Calculated properties

According to mBEEF, K2Ba2AsP (No. 115) has an energy relative to the composition-weighted average of KBaP and KBaAs in their F-43m forms of 1.607 meV/atom.